Computed values

r2SCAN meta-GGA run on VRu3 in I4/mmm, No. 139 finished: volume per atom = 13.5 Å3/atom